First-principles data

## BiSbOS₂ (Ima2)
vdW-DF3-opt1 results
mh* (harmonic average over directions): 0.527 m_0

## Mg₆S₅Se (R3)
PBEsol results
mh* (harmonic average over directions): 0.721 m_0

## PbCuSeF (P4/nmm)
TASK results
mh* (harmonic average over directions): 1.038 m_0

## Ba4Sr2ZrO8 (I4/mmm)
r2SCAN+D3(BJ) results
remark: doubtful
mh* (harmonic average over directions): 0.929 m_0